Simulation summary

We ran r2SCAN on Mg6Zn2In intermetallic (Immm) and found that its energy above hull is 30 meV/atom, its cohesive energy is 1.81 eV/atom, its states at Fermi level is 0.34 per eV per atom, its unenhanced Sommerfeld coefficient is 7.29 mJ/(mol K²) and its density is 3.47 g/cm³.
When C2GePV4 (P-6m2) is calculated with r2SCAN, the energy above hull is 7 meV/atom, the cohesive energy is 5.81 eV/atom, the states at Fermi level is 0.67 per eV per atom, the unenhanced Sommerfeld coefficient is 12.56 mJ/(mol K²) and the density is 6.04 g/cm³.
When YMgPdPt intermetallic (F-43m) is calculated with r2SCAN, the energy above hull is 82 meV/atom, the cohesive energy is 4.86 eV/atom, the states at Fermi level is 0.51 per eV per atom, the unenhanced Sommerfeld coefficient is 4.84 mJ/(mol K²), the density is 9.18 g/cm³ and the formation energy with spin-orbit coupling is -0.932 eV/atom.
We ran r2SCAN on Hf2Ni2Sn intermetallic (Cmmm) and found that its energy above hull is 75 meV/atom, its cohesive energy is 5.59 eV/atom, its states at Fermi level is 0.49 per eV per atom, its unenhanced Sommerfeld coefficient is 5.80 mJ/(mol K²), its density is 11.46 g/cm³ and its formation energy with spin-orbit coupling is -0.536 eV/atom.
When Hf5In2Al intermetallic (I4/mmm) is calculated with r2SCAN, the energy above hull is 21 meV/atom, the cohesive energy is 5.29 eV/atom, the states at Fermi level is 0.82 per eV per atom, the unenhanced Sommerfeld coefficient is 15.44 mJ/(mol K²), the density is 11.43 g/cm³ and the formation energy with spin-orbit coupling is -0.269 eV/atom.
When MgZr5Rh6 intermetallic (Immm) is calculated with r2SCAN, the energy above hull is 54 meV/atom, the cohesive energy is 6.04 eV/atom, the states at Fermi level is 0.69 per eV per atom, the unenhanced Sommerfeld coefficient is 19.6 mJ/(mol K²) and the density is 8.79 g/cm³.
When V3Cr2Fe intermetallic (P4/mmm) is calculated with r2SCAN, the energy above hull is 0.0 meV/atom, the cohesive energy is 4.33 eV/atom, the states at Fermi level is 0.45 per eV per atom, the unenhanced Sommerfeld coefficient is 6.30 mJ/(mol K²) and the density is 6.83 g/cm³.
We ran r2SCAN on Sr2NiZn3Ga4 intermetallic (P-4m2) and found that its energy above hull is 73 meV/atom, its cohesive energy is 2.78 eV/atom, its states at Fermi level is 0.48 per eV per atom, its unenhanced Sommerfeld coefficient is 11.2 mJ/(mol K²) and its density is 6.02 g/cm³.
We ran r2SCAN on NSc2Si2Y2 (I4/mmm) and found that its energy above hull is 0.0 meV/atom, its cohesive energy is 5.58 eV/atom, its states at Fermi level is 0.62 per eV per atom, its unenhanced Sommerfeld coefficient is 10.15 mJ/(mol K²) and its density is 4.06 g/cm³.
We ran r²SCAN+rVV10 on Sr3Ni2Cu2Sb4 (P-3m1) and found that its energy above hull is 86 meV/atom, its cohesive energy is 3.82 eV/atom, its states at Fermi level is 0.49 per eV per atom, its unenhanced Sommerfeld coefficient is 12.6 mJ/(mol K²), its density is 6.11 g/cm³ and its formation energy with spin-orbit coupling is -0.631 eV/atom.
When Pd6PtCu2 (P42/mnm) is calculated with r2SCAN, the energy above hull is 18 meV/atom, the cohesive energy is 4.29 eV/atom, the states at Fermi level is 0.97 per eV per atom, the unenhanced Sommerfeld coefficient is 20.61 mJ/(mol K²), the density is 12.39 g/cm³ and the formation energy with spin-orbit coupling is -0.056 eV/atom.
When TaWMoCr intermetallic (F-43m) is calculated with r2SCAN, the energy above hull is 133 meV/atom, the cohesive energy is 6.25 eV/atom, the states at Fermi level is 0.54 per eV per atom, the unenhanced Sommerfeld coefficient is 5.12 mJ/(mol K²), the density is 14.02 g/cm³ and the formation energy with spin-orbit coupling is 0.012 eV/atom.
When rubidium manganese oxide (Rb3Mn2O8) (R-3m) is calculated with r²SCAN+U, the energy above hull is 24 meV/atom, the states at Fermi level is 0.38 per eV per atom, the unenhanced Sommerfeld coefficient is 11.6 mJ/(mol K²) and the density is 3.68 g/cm³.
We ran r2SCAN on Ba2AgZn3Ga4 intermetallic (P-4m2) and found that its energy above hull is 50 meV/atom, its cohesive energy is 2.62 eV/atom, its states at Fermi level is 0.50 per eV per atom, its unenhanced Sommerfeld coefficient is 11.7 mJ/(mol K²) and its density is 6.37 g/cm³.
We ran r2SCAN on Ca4PdAg3 (Pmm2) and found that its energy above hull is 3 meV/atom, its cohesive energy is 3.03 eV/atom, its states at Fermi level is 0.45 per eV per atom, its unenhanced Sommerfeld coefficient is 8.48 mJ/(mol K²) and its density is 4.73 g/cm³.
When Mg2RhIn intermetallic (I-4m2) is calculated with r2SCAN, the energy above hull is 46 meV/atom, the cohesive energy is 3.20 eV/atom, the states at Fermi level is 0.33 per eV per atom, the unenhanced Sommerfeld coefficient is 3.12 mJ/(mol K²) and the density is 6.31 g/cm³.